DFT results

## HfMoSi (Ima2)
AM05 results
DOS near E_F (about ±0.2 eV): 0.568 states/eV per atom

## rock-salt gallium telluride (Fm-3m, No. 225), +2.25% biaxial strain in the (001) plane
PBEsol+SOC results
DOS near E_F (about ±0.2 eV): 0.426 states/eV per atom
⟨v_F⟩: 10.56 10⁵ m/s

## Cd3Zn2Sn (P4/mmm, No. 123)
DFT-r2SCAN results
remark: doubtful
DOS near E_F (about ±0.2 eV): 0.367 states/eV per atom

## Pt4Pd3Si (I4/mmm), +2.25% shear strain between [110] and [001]
DFT-PBEsol results
DOS near E_F (about ±0.2 eV): 0.993 states/eV per atom
strain energy: 1.989 meV/atom
shear stress τ: 1.989 GPa